Calculations on TiPdBa<sub>2</sub>O<sub>6</sub> (space group Fm-3m, #225) with derived from a calculation of effective masses (r2SCAN on HSE06's structure, without spin-orbit coupling) yield an n-type Fermi surface complexity factor N<sub>v</sub>*K* of 30.9.